When Rb<sub>2</sub>AgPdF<sub>6</sub> in Fm-3m, No. 225 is calculated with r²SCAN, the density of states at the Fermi level is 0.14 per eV per atom.
When La<sub>2</sub>IrSi<sub>3</sub> in Fmmm, No. 69 is calculated with r²SCAN, the unscreened Drude plasma energy is 1.95 eV, the smallest principal value of unscreened ħω_p is 1.75 eV, the energy of the lowest-lying plasmon is 14.27 eV, the solar-weighted absorptance of an optically thick sample is 52 %, the daylight transmittance of a 10 nm film is 25 % and the width of the energy range where the principal components of Re ε differ in sign is 0.00 eV.
When the V<sub>Nb</sub>[0] defect in Nb<sub>2</sub>Rh<sub>3</sub>Zn in P4/mmm, No. 123 (supercell size: 24 atoms) is calculated with r²SCAN, the DOS within ~0.4 eV of E<sub>F</sub> is 0.629 states/eV per atom.
We ran r2SCAN+rVV10 on hole self-trapping in HgZn<sub>2</sub>Se<sub>3</sub> in Cc, No. 9 (remark: no self-trapped carrier was found) and found that its E<sub>trap</sub> is 0.00 eV.
We ran HSE06 on O 1s in monoclinic GaAlO<sub>3</sub> and found that its E<sub>B</sub> referred to the valence-band maximum (VBM) is 527.46 eV.
We ran r2SCAN with spin–orbit coupling on AgIn3P2Se2 in P-4m2 (remark: The undoped crystal's own electrons and holes change the coefficient by 10 μV/K or more up to 10¹⁸ per cm³ at 600 K and up to 10¹⁹ at 900 K, and the second set's often at heavier doping and lower temperature too. Those values, of which some even have their sign reversed, hang on the gap, and on giving electrons and holes the same relaxation time. r2SCAN usually makes a gap too narrow. HSE06 gives these bands a gap of 0.92 eV) and found that its electrical conductivity per relaxation time σ/τ of the undoped material at room temperature is 0.00027 ×10¹⁸ per Ω m s, its electrical conductivity per relaxation time σ/τ of the undoped material at 600 K is 0.066 ×10¹⁸ per Ω m s and its electrical conductivity per relaxation time σ/τ of the undoped material at 900 K is 0.49 ×10¹⁸ per Ω m s.
We ran DD-RSH-CAM on K2LaYO4 in P2/m and found that its calculated minimum vertical band gap is 6.850 eV.
We ran r2SCAN+rVV10 with HSE06 band edges on the N<sub>Se</sub> defect in Mg<sub>2</sub>CdSe<sub>3</sub> in Cc, No. 9 (site at 0.37 0.26 0.63, multiplicity 4, Wyckoff letter a) and found that its emission FWHM at room temperature for electron capture in charge state 0 is 0.40 eV.
When ReIr<sub>2</sub> in Cmcm, No. 63 is calculated with r²SCAN, the wavelength of the reflectance dip is 560 nm and the minimum reflectance of the dip is 60 %.
When BaTaF₇ in Pa3̄, #205 is calculated with r²SCAN, the averaged LO-phonon energy E<sub>LO</sub> is 36 meV.
When NaMgHgF<sub>5</sub> in C2/c, No. 15 is calculated with r²SCAN, the energy above the convex hull is 88 meV atom⁻¹, the atomization energy per atom is 3.67 eV atom⁻¹, the mass density is 4.91 g/cc and the E<sub>form</sub> (SOC) is -2.707 eV atom⁻¹.
When Ra<sub>3</sub>MgTaNbO<sub>9</sub> in P3m1, No. 156 is calculated with r²SCAN, the energy spacing of the two uppermost valence bands is 0.00 eV.
When YbAgBi (10-10) in P6<sub>3</sub>mc, No. 186 (8.3 Å thick layer) is calculated with EV93 (remark: 4f levels left out), the calculated band-gap energy is 0.0 eV.
When AuZn in P-6m2, No. 187 is calculated with HSE06 (remark: without LO-TO splitting), the ω<sub>max</sub>(Γ) is 149 1/cm.
When Be<sub>2</sub>(NH<sub>3</sub>)Te<sub>2</sub> in Cmc2<sub>1</sub>, No. 36 is calculated with r2SCAN+rVV10, the mass density is 4.03 g/cc and the atomization energy per atom is 3.56 eV atom⁻¹.
We ran HSE06 on Ba<sub>3</sub>Ce<sub>2</sub>ThBi<sub>6</sub> in C2/m, No. 12 and found that its largest magnitude of the magnetisation integrated over one Ce-centred atomic sphere is 0.98 μ_B.